Computed values

| Formula | Space group | Theory | Remark | Result |
|---|---|---|---|---|
| cubic Mg$_{4}$Nb$_{6}$O$_{19}$ | I23 | r2SCAN+rVV10 | - | conventional cell volume (Z = 2) 679.8 Å³ |
| trigonal Sr$_{2}$GaSi$_{3}$ | P3m1 | PBEsol | - | conventional cell volume (Z = 1) 135.4 Å³ |
| CaFe2Si2 | I4/mmm | HSE12 | doubtful | conventional cell volume (Z = 2) 172.2 Å³ |
| HfTa2SiC3 | R3m | r2SCAN | - | conventional cell volume (hexagonal axes) 254.2 Å³; number of formula units Z 3; volume per atom 12.10 Å³ |
| rhombohedral LiAsF$_{6}$ | R$\bar{3}$ | PET-MAD-S 1.6 (machine-learned potential) | - | conventional cell volume (hexagonal axes) 318.7 Å³; number of formula units Z 3 |
| Be | P63/mmc | PET-OMAD-S (machine-learned potential) | - | conventional cell volume 15.64 Å³; number of atoms in the cell 2 |
| monoclinic Hg$_{5}$S$_{3}$Se$_{2}$ | Cm | PBEsol | - | conventional cell volume 537.3 Å³; number of formula units Z 2; volume per atom 26.86 Å³ |
| AsSb3Se3Te3 | Pm | LDA | - | conventional cell volume 276.3 Å³; number of formula units Z 1 |
| tetragonal Ag$_{2}$MgGeS$_{4}$ | I$\bar{4}$2m | PBEsol | - | conventional cell volume (Z = 2) 296.4 Å³ |
| rock-salt ScS | - | PBE | - | conventional cell volume (8 atoms) 142.4 Å³ |
| monoclinic ordered In$_{0.5}$Ga$_{0.5}$AlO$_{3}$ | C2/m | r2SCAN+rVV10 | - | conventional cell volume 423.2 Å³; number of atoms in the cell 40 |
| LaPt3Al2 | Cmcm | PBEsol | - | conventional cell volume 443.9 Å³; number of formula units Z 4; volume per atom 18.50 Å³ |
| tetragonal Co$_{2}$HfPt$_{2}$ | I4/mmm | PBE | - | conventional cell volume 157.9 Å³; number of atoms in the cell 10 |
| LaMnNi2 | P2/c | r2SCAN | - | conventional cell volume 148.2 Å³; number of atoms in the cell 8 |
| tetragonal ZrNi$_{6}$Al | P4/mmm | MACE-MPA-0 (machine-learned potential) | - | conventional cell volume (Z = 1) 98.53 Å³; volume per atom 12.32 Å³ |
| Ti4CuGa | I422 | PET-OMat-S (machine-learned potential) | - | conventional cell volume 194.5 Å³; number of atoms in the cell 12; volume per atom 16.21 Å³ |
| orthorhombic LiCaIr | Pnma | r2SCAN | - | conventional cell volume 226.3 Å³; number of atoms in the cell 12; volume per atom 18.86 Å³ |
| calcium hexafluorosilicate | R3̄, #148 | HSE06 | doubtful: it relaxed to a cell whose proportions differ from the given one's by over 8% | conventional cell volume (hexagonal axes) 358.6 Å³; number of formula units Z 3 |
| trigonal In$_{2}$Al$_{4}$P$_{3}$As$_{3}$ | P3m1 | LDA | - | conventional cell volume (12 atoms) 273.8 Å³; volume per atom 22.82 Å³ |
| orthorhombic Sr$_{2}$SnO$_{4}$ | Cmce | rigid-ion Morse (force field) | - | conventional cell volume 420.7 Å³; number of atoms in the cell 28; volume per atom 15.03 Å³ |
| orthorhombic Ba$_{2}$Pt$_{3}$ | Cmce | r2SCAN+rVV10 | - | conventional cell volume (20 atoms) 495.2 Å³ |
| rhombohedral PbTa$_{2}$O$_{6}$ | R$\bar{3}$m | r2SCAN | - | conventional cell volume (hexagonal axes, 81 atoms) 1098 Å³ |
| rhombohedral CaGeTe$_{2}$ | R$\bar{3}$m | r2SCAN | - | conventional cell volume (hexagonal axes, Z = 3) 359.3 Å³ |
| orthorhombic BiAlO$_{3}$ | Pnma | HSE06 | - | conventional cell volume 215.0 Å³; number of formula units Z 4 |